Crystal, Case, Functional, Remark, Result
PdSi(001)/Si(111) interface with Sb substituted for Si, 0.65×10¹⁴ cm⁻², r2SCAN, the reference site may not be converged; an idealized interface; this method failed its lab check, interfacial segregation energy (Si bulk reference) -0.81 eV; segregation energy from bulk PdSi -0.79 eV
Al in place of Ga or In at the interface of TiN(001) on In0.5Ga0.5As(001), 1.44×10¹⁴ per cm², r2SCAN, an idealized interface; this method failed its lab check on Si and Ge, segregation energy from bulk In₀.₅Ga₀.₅As -0.10 eV
Ga-for-Ge/Si substitution at the Ti₅Si₃(0001)/Si₀.₅Ge₀.₅(111) heterointerface, 1.88×10¹⁴ cm⁻², r2SCAN, another sort of site lies lower; the contact is strongly strained; an idealized interface; this method failed its lab check, segregation energy from bulk Si₀.₅Ge₀.₅ -0.77 eV; segregation energy from bulk Ti₅Si₃ -0.96 eV; site-energy difference ΔE (Ti₅Si₃ interior − Si₀.₅Ge₀.₅ interior) 0.19 eV
"substitutional Cd on the Al, Ga or In site at the In₀.₅Al₀.₅As/In₀.₅Ga₀.₅As(001) heterointerface", 1.44×10¹⁴ cm⁻², HSE06, -, segregation energy from bulk In₀.₅Ga₀.₅As 0.02 eV; segregation energy from bulk In₀.₅Al₀.₅As -0.11 eV; site-energy difference ΔE (In₀.₅Al₀.₅As interior − In₀.₅Ga₀.₅As interior) 0.13 eV
Cl_i at the C49-TiSi₂(010)/Si₀.₅Ge₀.₅(001) interface, 0.81×10¹⁴ cm⁻², r2SCAN, an idealized interface; this method failed its lab check, segregation energy from bulk Si₀.₅Ge₀.₅ -2.96 eV; ΔE_seg from C49-TiSi₂ -6.97 eV
Ru in place of Ni at the interface of NiGe(001) on Ge(001), 1.03×10¹⁴ per cm², r2SCAN, the contact is strongly strained; an idealized interface; this method failed its lab check, segregation energy from bulk NiGe -0.27 eV
TiC(111) contact to 4H-SiC(0001̄) with interstitial Cl at the interface, 3.05×10¹⁴ cm⁻², HSE06, a lone dopant may differ; an idealized interface; the same calculation in r2SCAN failed its lab check on Si and Ge, "segregation energy referenced to the 4H-SiC interior (negative favours the interface) -3.87 eV; segregation energy from bulk TiC 0.03 eV; impurity energy difference between bulk TiC and bulk 4H-SiC, E(TiC) − E(4H-SiC) -3.90 eV; change in electron barrier height upon doping 0.34 eV"
Mo_Co at the 7-fold CoSi₂(001)/Si(001) interface, 0.84×10¹⁴ cm⁻², r2SCAN, another sort of site lies lower; the contact is strongly strained; an idealized interface; this method failed its lab check, segregation energy from bulk CoSi₂ -0.58 eV
Ni in place of Ti at the interface of C49-TiSi2(131) on Si(111), 1.3×10¹⁴ per cm², HSE06, another sort of site lies lower; a nearly equal site gives another shift; an idealized interface; the same calculation in r2SCAN failed its lab check, ΔE_seg from C49-TiSi₂ -1.27 eV; change in electron barrier height upon doping 0.02 eV
Te_As or Te_P at the In₀.₅Al₀.₅As/InP(001) interface, 1.43×10¹⁴ cm⁻², r2SCAN, -, segregation energy from bulk InP 0.00 eV; segregation energy from bulk In₀.₅Al₀.₅As -0.11 eV; site-energy difference ΔE (In₀.₅Al₀.₅As interior − InP interior) 0.11 eV
C in place of Ge or Si at the interface of Si on Si0.75Ge0.25(001), 1.66×10¹⁴ per cm², HSE06, the alloy is an ordered stand-in, segregation energy from bulk Si₀.₇₅Ge₀.₂₅ -0.08 eV; interfacial segregation energy (Si bulk reference) -0.04 eV; partition energy ΔE (in Si − in Si₀.₇₅Ge₀.₂₅) -0.04 eV; shift in band alignment of silicon with respect to Si₀.₇₅Ge₀.₂₅ 0.00 eV
Tl substituting for Ge or Si at the interface of Ge grown on Si₀.₂₅Ge₀.₇₅(001), 1.59×10¹⁴ cm⁻², r2SCAN, the alloy is an ordered stand-in, segregation energy from bulk Si₀.₂₅Ge₀.₇₅ -0.10 eV; interfacial segregation energy (Ge bulk reference) 0.01 eV; partition energy ΔE (in Ge − in Si₀.₂₅Ge₀.₇₅) -0.11 eV